{"formula": "CsKMo3O10", "sg": "P-1", "xc": "r²SCAN shifted to the HSE06 gap", "refractive index n (λ → ∞)": 1.95, "high-frequency dielectric constant": 3.82, "refractive index at 589 nm": 2.01, "long-wavelength Δn": 0.086, "refractive-index anisotropy at 589 nm": 0.090, "Abbe's number": 25}
{"formula": "Ag3AsSe4", "sg": "Pmn21", "xc": "r²SCAN+rVV10 shifted to the HSE06 gap", "refractive index n (λ → ∞)": 3.10, "high-frequency dielectric constant": 9.63, "refractive index at 589 nm": 3.66, "long-wavelength Δn": 0.080, "refractive-index anisotropy at 589 nm": 0.802, "E_onset (direct absorption, α = 1/μm) [eV]": 1.04}
{"formula": "SrAs3", "sg": "C2/m", "xc": "r²SCAN+rVV10 shifted to the HSE06 gap", "refractive index n (λ → ∞)": 3.55, "high-frequency dielectric constant": 12.6, "refractive index at 589 nm": 4.08, "long-wavelength Δn": 0.539, "refractive-index anisotropy at 589 nm": 0.365, "E_onset (direct absorption, α = 1/μm) [eV]": 1.03}
{"formula": "ZnRu2O6", "sg": "P42/mnm", "xc": "r²SCAN shifted to the HSE06 gap", "refractive index n (λ → ∞)": 3.53, "high-frequency dielectric constant": 12.4, "refractive index at 589 nm": 4.55, "long-wavelength Δn": 0.217, "refractive-index anisotropy at 589 nm": 1.897, "E_onset (direct absorption, α = 1/μm) [eV]": 1.43}
{"formula": "Br₅Cs₂PbRb", "sg": "Immm", "xc": "r²SCAN+rVV10 shifted to the HSE06 gap", "refractive index n (λ → ∞)": 1.80, "high-frequency dielectric constant": 3.24, "refractive index at 589 nm": 1.87, "long-wavelength Δn": 0.085, "refractive-index anisotropy at 589 nm": 0.133, "Abbe's number": 14}
{"formula": "Ag(C6H6N4)(PF6)", "sg": "P-1", "xc": "r²SCAN+rVV10 shifted to the HSE06 gap", "refractive index n (λ → ∞)": 1.67, "high-frequency dielectric constant": 2.79, "refractive index at 589 nm": 1.70, "long-wavelength Δn": 0.300, "refractive-index anisotropy at 589 nm": 0.331, "Abbe's number": 30}
{"formula": "CuF₈Hg₂Na", "sg": "Cmmm", "xc": "r²SCAN shifted to the HSE06 gap", "refractive index n (λ → ∞)": 1.81, "high-frequency dielectric constant": 3.28, "refractive index at 589 nm": 1.99, "long-wavelength Δn": 0.087, "refractive-index anisotropy at 589 nm": 0.163, "E_onset (direct absorption, α = 1/μm) [eV]": 2.62}
{"formula": "CsBiSe2", "sg": "R3m", "xc": "r²SCAN shifted to the HSE06 gap + spin-orbit coupling", "refractive index n (λ → ∞)": 3.09, "high-frequency dielectric constant": 9.58, "refractive index at 589 nm": 3.71, "long-wavelength Δn": 0.318, "refractive-index anisotropy at 589 nm": 0.492, "E_onset (direct absorption, α = 1/μm) [eV]": 1.53}
{"formula": "AsBr₅Fr₂", "sg": "I4mm", "xc": "r²SCAN+rVV10 shifted to the HSE06 gap", "refractive index n (λ → ∞)": 1.96, "high-frequency dielectric constant": 3.83, "refractive index at 589 nm": 2.05, "long-wavelength Δn": 0.196, "refractive-index anisotropy at 589 nm": 0.256, "Abbe's number": 13}
{"formula": "CuF₆U", "sg": "P1̄", "xc": "r²SCAN+U shifted to the HSE06 gap", "refractive index n (λ → ∞)": 1.91, "high-frequency dielectric constant": 3.65, "refractive index at 589 nm": 4.13, "long-wavelength Δn": 0.600, "refractive-index anisotropy at 589 nm": 4.127, "E_onset (direct absorption, α = 1/μm) [eV]": 2.08}
{"formula": "Cl₆KMgPb", "sg": "P3̄1c", "xc": "r²SCAN+rVV10 shifted to the HSE06 gap", "refractive index n (λ → ∞)": 1.94, "high-frequency dielectric constant": 3.75, "refractive index at 589 nm": 2.31, "long-wavelength Δn": 0.166, "refractive-index anisotropy at 589 nm": 0.295, "E_onset (direct absorption, α = 1/μm) [eV]": 0.91}
{"formula": "CaSnF6", "sg": "R-3", "xc": "r²SCAN shifted to the HSE06 gap", "refractive index n (λ → ∞)": 1.38, "high-frequency dielectric constant": 1.89, "refractive index at 589 nm": 1.38, "long-wavelength Δn": 0.001, "refractive-index anisotropy at 589 nm": 0.001, "Abbe's number": 92}
{"formula": "C₁₇H₁₉ClN₂O", "sg": "P1̄", "xc": "r²SCAN+rVV10 shifted to the HSE06 gap", "refractive index n (λ → ∞)": 1.89, "high-frequency dielectric constant": 3.57, "refractive index at 589 nm": 2.09, "long-wavelength Δn": 0.640, "refractive-index anisotropy at 589 nm": 1.019, "E_onset (direct absorption, α = 1/μm) [eV]": 2.55}
{"formula": "Ra₂Te₃", "sg": "P1̄", "xc": "r²SCAN+rVV10 shifted to the HSE06 gap", "refractive index n (λ → ∞)": 2.77, "high-frequency dielectric constant": 7.70, "long-wavelength Δn": 1.200, "refractive-index anisotropy at 589 nm": 4.001, "E_onset (direct absorption, α = 1/μm) [eV]": 1.92}
{"formula": "AsBaS₂", "sg": "P2₁/c", "xc": "r²SCAN+rVV10 shifted to the HSE06 gap", "refractive index n (λ → ∞)": 2.50, "high-frequency dielectric constant": 6.25, "refractive index at 589 nm": 2.90, "long-wavelength Δn": 0.155, "refractive-index anisotropy at 589 nm": 0.186, "E_onset (direct absorption, α = 1/μm) [eV]": 2.09}
{"formula": "C₁₀H₁₇Cl₄N₃V", "sg": "P1̄", "xc": "r²SCAN+rVV10 shifted to the HSE06 gap", "refractive index n (λ → ∞)": 1.73, "high-frequency dielectric constant": 3.01, "refractive index at 589 nm": 1.77, "long-wavelength Δn": 0.296, "refractive-index anisotropy at 589 nm": 0.346, "Abbe's number": 24}